Simulation summary

K$_2$AgGeBr$_5$ (space group Cmc2$_1$) by r2SCAN+rVV10 -> m$_e$* along a 0.27 m_e, electron effective mass along [001] 1.4 m_e
Cs$_2$Zn$_2$CrTe$_4$ (space group C2/m) by r2SCAN+rVV10 -> m$_e$*[010] 0.67 m_e, m$_e$* at 29° from [101] 13 m_e, m$_e$* at 10° from [10$\bar{1}$] 34 m_e
Cs$_2$TlIBr$_2$ (space group I4/mmm) by r2SCAN+rVV10 -> m$_e$* (∥ ab) 0.26 m_e
FeV$_2$O$_6$ (space group P2$_1$/c) by r2SCAN+U -> m$_e$*[010] 7.0 m_e, electron effective mass along a direction 6° from [001] 15 m_e, effective mass of electrons at an angle of 6° to the normal of the (100) plane 30 m_e
K$_2$CrTe$_3$O$_{12}$ (space group C2/m) by r²SCAN -> m$_e$* along a 0.84 m_e, m$_e$*[010] 2.0 m_e, effective electron mass along c* 45 m_e
dicobalt trisulfate (Co$_2$(SO$_4$)$_3$) (space group Pbcn) by r2SCAN+U -> electron effective mass along [001] 7.9 m_e, m$_e$* along a 9.8 m_e
Li$_2$HgS$_2$ (space group C2/m) by r²SCAN -> electron effective mass at 8° from the normal to the ab plane 0.22 m_e, m$_e$*[010] 1.0 m_e, electron effective mass m$_e$* at 8° from a 1.4 m_e
CdTe (space group R-3m) by r2SCAN+rVV10 -> m$_e$* (∥ ab) 0.12 m_e, electron effective mass along [001] 3.8 m_e; vs experiment: CdTe (F-43m): electron mass = 0.096 m_e (298 K, density-of-states); CdTe (zincblende, F-43m): electron mass = 0.1 m_e
Dy2ZrS5 (space group Pnma) by r²SCAN -> m$_e$*[010] 0.49 m_e, electron effective mass along [001] 1.0 m_e, m$_e$* along a 1.5 m_e
ordered Rb$_{0.5}$Li$_{0.5}$GaH$_4$ (space group R$\bar{3}$) by r²SCAN -> m$_e$* (∥ ab) 0.56 m_e, electron effective mass along [001] 0.98 m_e
C$_{16}$H$_{12}$N$_6$O$_6$ (space group P2$_1$/c) by r2SCAN+rVV10 -> m$_e$* along a 2.7 m_e, m$_e$*[010] 3.9 m_e
C12H6N4 (space group P-1) by r2SCAN+rVV10 -> m$_e$* at 17° from [10$\bar{1}$] 2.5 m_e, m$_e$* at 22° from [1$\bar{1}$0] 4.0 m_e, m$_e$* at 33° from [111] 5.6 m_e
(C$_3$H$_6$O)(Br$_2$) (space group C2/c) by r2SCAN+rVV10 -> effective electron mass m*$_e$ (∥ [101]) 0.71 m_e
LaAgZnAs$_2$ (space group P3m1) by r²SCAN -> m$_e$* (∥ ab) 0.37 m_e, electron effective mass along [001] 0.28 m_e
K$_2$PuW$_3$O$_{12}$ (space group R$\bar{3}$m) by r²SCAN -> m$_e$* (∥ ab) 2.6 m_e, electron effective mass along [001] 1.1 m_e
CsLiZrSe$_3$ (space group P2$_1$/m) by r2SCAN+rVV10 -> m$_e$*[010] 0.35 m_e, m$_e$* along a 3.7 m_e
CoPO$_4$·H$_2$O (space group C2/c) by r2SCAN+U -> electron effective mass m$_e$* at 10° from a 9.7 m_e, m$_e$*[010] 19 m_e
NaTlCuCl$_6$ (space group C2) by r2SCAN+rVV10 -> m$_e$*[010] 5.9 m_e
SbPoCl (space group P63mc) by r2SCAN+rVV10 -> m$_e$* (∥ ab) 0.11 m_e, electron effective mass along [001] 0.20 m_e
Cs3TlV2O8 (space group P-3m1) by r²SCAN -> m$_e$* (∥ ab) 7.1 m_e
C$_9$H$_{10}$AgNO$_2$ (space group P2$_1$) by r2SCAN+rVV10 -> m$_e$* at 4° from [101] 3.6 m_e, m$_e$*[010] 3.6 m_e, m$_e$* at 21° from [10$\bar{1}$] 6.2 m_e
Rb3H3As2O8 (space group P1) by r²SCAN -> electron effective mass along a direction 10° from [001] 0.49 m_e, electron effective mass at 14° from the normal to the ac plane 0.51 m_e, electron effective mass m$_e$* at 13° from a 0.53 m_e
C$_{12}$H$_{14}$N$_2$O (space group P$\bar{1}$) by r2SCAN+rVV10 -> electron effective mass m$_e$* at 4° from a 1.3 m_e, electron effective mass along a direction 8° from [001] 16 m_e, effective electron mass along b* 49 m_e
AgMnIO$_6$ (space group P312) by r²SCAN -> m$_e$* (∥ ab) 0.74 m_e, electron effective mass along [001] 1.5 m_e